DFT results

Ti4Sn2C3 in P-3m1 by r²SCAN -> total magnetic moment 0.00 μB/formula unit
CuRuO4 in Pnc2, No. 30 by vdW-DF-cx -> total magnetic moment 0.00 μB/formula unit
Li2HgSnTe4 in I-4, No. 82 by r²SCAN -> total magnetic moment 0.00 μB/formula unit
Pb7Ga16SnTe16Se16 in C2 by HSEsol -> total magnetic moment 0.00 μB/formula unit
Pr2O2Te in P-3m1, No. 164 by MS-B86bl (remark: another spin order may be lower) -> total magnetic moment 4.02 μB/formula unit
BaLa2ZnS5 in I4/mcm, No. 140 by r2SCAN+rVV10 -> total magnetic moment 0.00 μB/formula unit
Ag2AsSe3 in Imm2, No. 44 by r²SCAN -> total magnetic moment 0.00 μB/formula unit
CaMoO4 in P4/nbm by r²SCAN -> total magnetic moment 0.00 μB/formula unit
RhSb2O6 in P42/mnm, No. 136 by r²SCAN -> total magnetic moment 0.00 μB/formula unit
Co3Sn7 in Im-3m by r²SCAN -> total magnetic moment 0.00 μB/formula unit
Mn2VS4 in P21/m by r2SCAN+rVV10 -> total magnetic moment 0.00 μB/formula unit
EuSe2 in P4/nmm, No. 129 by r²SCAN -> total magnetic moment 6.36 μB/formula unit
CoO8Cl2 in R-3 by HSE -> total magnetic moment 3.00 μB/formula unit
Au5Sn in R32, No. 155 by r²SCAN -> total magnetic moment 0.00 μB/formula unit
Sc3InAl2 in P4/mmm by r²SCAN -> total magnetic moment 0.00 μB/formula unit
nasonite (Ca4Pb6Si6O21Cl2) by r2SCAN+rVV10 -> total magnetic moment 0.00 μB/formula unit
Lu2FeC4 in Ibam by GGA-PBE -> total magnetic moment 0.00 μB/formula unit
BeAl2GeN4 in Pmn21, No. 31 by HSE -> total magnetic moment 0.00 μB/formula unit
Mg2Co2Sn in P4/mbm, No. 127 by r²SCAN (remark: other calculations of this phase find no net moment) -> total magnetic moment 2.43 μB/formula unit
EuTi2Ir2 in I4/mmm, No. 139 by GGA-PBEsol (remark: another spin order may be lower) -> total magnetic moment 7.17 μB/formula unit
Mg7BeSi16O40 in P2, No. 3 by r²SCAN -> total magnetic moment 0.00 μB/formula unit
Li2NbBr6 in R-3 by r2SCAN+rVV10 -> total magnetic moment 1.00 μB/formula unit
TiTaAl6 in P4/mmm, No. 123 by r²SCAN -> total magnetic moment 0.00 μB/formula unit
Tl2Sn2S5 in C2/c, No. 15 by r2SCAN+rVV10 -> total magnetic moment 0.00 μB/formula unit
Y4CuTe3 in R-3m, No. 166 by r2SCAN+rVV10 -> total magnetic moment 0.00 μB/formula unit
Cu2Mg3Co5O10 in P-1 by r2SCAN+U -> total magnetic moment 13.0 μB/formula unit
BiMgO(BO3) in Pnma, No. 62 by HSE -> total magnetic moment 0.00 μB/formula unit
Np2Co2In in P4/mbm, No. 127 by r²SCAN -> total magnetic moment 6.06 μB/formula unit
V3AsTe3 in P63/m, No. 176 by r²SCAN -> total magnetic moment 0.00 μB/formula unit
AgCd8Zn23Te32 in P-42m by r2SCAN+rVV10 -> total magnetic moment 0.00 μB/formula unit
TiH in Fm-3m, No. 225 by r²SCAN -> total magnetic moment 0.00 μB/formula unit
Ba2WO3F4 in Cc by r²SCAN -> total magnetic moment 0.00 μB/formula unit